[r2SCAN] TiSi₃O₈ (No. 71): mean separation ⟨d⟩ between silicon and its 6 closest neighbors = 1.800 angstrom